DFT results

Compound  Space group  Method  Result
Tl2SiF6  Fm-3m  r2SCAN+rVV10  unit cell volume 580.0 Å³; number of formula units Z 4
TiPdZnAl  F-43m  AM05  unit cell volume 233.8 Å³; number of formula units Z 4
Sr3Ir4Ga4  I-43m  DFT (r2SCAN)  unit cell volume (22 atoms) 465.7 Å³
Hf5O9S  P21/c  DFT (r2SCAN)  unit cell volume (Z = 4) 695.4 Å³